Na₂TlAs (Fm3̄m, #225)
functional: r²SCAN
ρ: 5.71 g cm⁻³
energy relative to competing phases: 51 meV per atom
cohesion energy: 2.13 eV per atom